Simulation summary

## double perovskite Ba2MgWO6 (space group Fm-3m)
r²SCAN0 results
conventional cell volume: 525.6 Å³
number of formula units Z: 4